Simulation summary

Calculations on rhombohedral La2GeCl2 (#166) (temperature: 900, bands: hse06, carriers: holes, doping: 19) with phonons at Γ and the response to a field (r²SCAN+rVV10) yield a static dielectric constant εs (AMSET input) of 25.7 and an effective POP energy of 25 meV.
Calculations on trigonal silver fulminate (AgCNO) (#148) with DFT-r2SCAN yield an Ag-site Vzz of -17.9 ×10²¹ V/m², an EFG asymmetry (Ag) of 0.20, a C-site Vzz of -1.38 ×10²¹ V/m², an EFG asymmetry (C) of 0.57, an O-site Vzz of 22.9 ×10²¹ V/m² and an EFG asymmetry (O) of 0.08.
With DFT-r2SCAN, we obtain for trigonal Ni2Pd3Cu (#164) a highest zone-centre vibrational wavenumber excluding the longitudinal-optical (LO) shift of 243 cm^-1.
Calculations on triclinic Y2WO3(SeO3)3 (#2) with r²SCAN shifted to the HSE06 gap yield a direct absorption edge (α = 1 μm⁻¹) of 4.82 eV, a calculated absorption onset relative to the band gap of 0.06 eV, a direct absorption edge (α = 10 μm⁻¹) of 5.02 eV, an α at 589 nm (direct transitions only) of 0.00 per μm and an ideal solar cell efficiency η (thickness L = 0.5 μm, direct absorption) of 0.0 %.